Calculated properties

SrAg₂TiS₄ [I222, No. 23] by r2SCAN meta-GGA => phonon free energy F_ph(50 K) 30 meV/atom, phonon free energy F_ph(100 K) 24 meV/atom, phonon free energy F_ph(200 K) 0.0 meV/atom, phonon free energy F_ph(298 K) -35 meV/atom, phonon free energy F_ph(600 K) -183 meV/atom, phonon free energy F_ph(1000 K) -439 meV/atom
ZrW2 [Fd-3m] by r2SCAN meta-GGA => phonon free energy F_ph(50 K) 29 meV/atom, phonon free energy F_ph(100 K) 26 meV/atom, phonon free energy F_ph(200 K) 8 meV/atom, phonon free energy F_ph(298 K) -21 meV/atom, phonon free energy F_ph(600 K) -154 meV/atom, phonon free energy F_ph(1000 K) -390 meV/atom
high-pressure orthorhombic iron tetraphosphide by r2SCAN meta-GGA => phonon free energy F_ph(50 K) 62 meV/atom, phonon free energy F_ph(100 K) 62 meV/atom, phonon free energy F_ph(200 K) 56 meV/atom, phonon free energy F_ph(298 K) 42 meV/atom, phonon free energy F_ph(600 K) -38 meV/atom, phonon free energy F_ph(1000 K) -201 meV/atom
AgCuF₆ [R3̄, No. 148] by r2SCAN meta-GGA => phonon free energy F_ph(50 K) 52 meV/atom, phonon free energy F_ph(100 K) 50 meV/atom, phonon free energy F_ph(200 K) 39 meV/atom, phonon free energy F_ph(298 K) 19 meV/atom, phonon free energy F_ph(600 K) -82 meV/atom, phonon free energy F_ph(1000 K) -272 meV/atom